DFT results

Within r²SCAN+U, Ca4 Fe2 Hg3 O10 (R-3m) is found to have a site magnetic moment (max.) of 3.70 μ_B, a saturation magnetization of 0.00 T and a FM stabilisation energy against the most favourable competing order of -102 meV per magnetic atom. Within PBEsol, cesium hexafluoroniobate(V) (R-3) is found to have a C33 of 26.13 GPa, a C44 of 3.73 GPa, a Poisson's ratio νH in the Hill approximation of 0.226, an aggregate compressional wave velocity VP of 2.229 km s⁻¹, a polycrystalline shear wave velocity of 1.327 km s⁻¹ and a ΘD (elastic) of 166.1 K. Within r²SCAN+rVV10, thortveitite-type dimanganese diphosphate is found to have a site magnetic moment (max.) of 4.20 μ_B, a saturation magnetization of 0.00 T and a FM stabilisation energy against the most favourable competing order of -5 meV per magnetic atom. When Li4SiO4 (P21/m) is measured, the formation enthalpy is -543.2 kcal/mol (single crystal, 298 K). tetralithium silicate (R3m) was studied in a learned potential, on a structure that the potential relaxed and DFT didn't, where its volume of the MLFF-optimized structure without DFT optimization equals 8.74 Å³ per atom, its energy of formation ΔEf from a machine-learned interatomic potential at the geometry optimized with that potential rather than DFT equals -2.494 eV atom⁻¹ and its MLIP energy above competing phases (MLIP-relaxed structure, no DFT relaxation) equals 187 meV atom⁻¹. As1 Pt1 Sb1 (P2₁3) was studied in PBE, where its mean atomic volume equals 20.9 Å³ per atom. threefold oxygen vacancy next to both dopants in (Ta, Sc) co-doped HfO₂ at Δμ(O) = −1.6 eV was studied in VASP (HSE06 single points, Freysoldt) (remark: Fermi level 2 eV below the conduction edge), where its E^f equals 4.40 eV. Ca2 K1 Li1 O8 P2 (P-3) was studied in r2SCAN, where its E_f equals -2.88 eV atom⁻¹. Within HSEsol, Cl6 Cu1 Rb2 Rh1 (C2/c) is found to have a net magnetic moment μ of 0.00 μ_B/atom.